Calculated properties

[r2SCAN] HfRu6Ga5 (Cmmm, orthorhombic): unscreened plasma energy of free electrons = 4.53 eV, least unscreened plasma energy over polarisations = 4.09 eV, lowest plasmon = 20.99 eV, sunlight absorbed by an opaque piece = 45 %, daylight through a 10 nm film = 34 %, width of hyperbolic range = 0.00 eV
[r²SCAN+rVV10] Ba2InGaS5 (Cmc21): mean on site force constant (Ba) = 82 N/m, mean on site force constant (In) = 114 N/m, mean on site force constant (Ga) = 165 N/m, mean on site force constant (S) = 104 N/m
[optB88-vdW] ScCuTe2 (P-421m, tetragonal): hole mass (harmonic mean over directions) = 0.263 m_e
[r2SCAN] body-centered cubic W: resistivity at 300 K = 5.1 μΩ cm [measured: resistivity 5.65 μΩ cm (bulk)]
[PBEsol+U+D4] BaCaOS (P63mc, hexagonal): static dielectric constant = 9.8
[r²SCAN+rVV10] Heusler Co2MnSn(110) slab: work function = 4.56 eV
[r2SCAN] KNaReH9 (Pnma, orthorhombic), evaluated at temperature T = 300 K: lattice thermal conductivity within one 100 nm grain (a) = 1.6 W/(m K), lattice thermal conductivity within one 100 nm grain (b) = 1.8 W/(m K), lattice thermal conductivity within one 100 nm grain (c) = 1.6 W/(m K)
[r2SCAN] Sr2ScO4 (I4/mmm, tetragonal): absorption of a small sphere in water (400 to 700 nm) = 6.0 μm²/μm³, absorption of a small sphere in water (700 to 1350 nm) = 17 μm²/μm³
[r²SCAN+rVV10] P6/mmm YSi2(10-10) on P42/mnm TiO2(100) (remark: this method failed a lab check: work of separation): work of separation = 0.79 J/m²
[r2SCAN] In5As4Sb (I-4m2, tetragonal), uniaxially strained by +0.8% along [001]: mean transverse strain = -0.280 %
[r²SCAN+U] La8Cu7O19 (C2/c, monoclinic): magnetic moment = 0.00 μB/atom
[r2SCAN] La2MgPt2 (P4/mbm, tetragonal) (remark: metallic, and in good metals electrons carry most of the heat): bulk over shear modulus = 3.12, longitudinal sound speed = 3.49 km/s, transverse sound speed = 1.65 km/s, mean sound speed = 1.86 km/s, Debye temperature = 190 K, minimum lattice thermal conductivity = 0.44 W/(m K)